DFT results

When InAg3 (space group Pmm2) is calculated with MS-B86bl, the volume of the conventional unit cell is 73.33 Å³ and the number of atoms in the cell is 4.